According to DFT-r2SCAN, Cr4Al8Si3 (P-1) has an energy above hull of 129 meV/atom, a cohesive energy of 3.86 eV/atom, a states at Fermi level of 0.22 per eV per atom, an unenhanced Sommerfeld coefficient of 7.7 mJ/(mol K²) and a density of 4.04 g/cm³.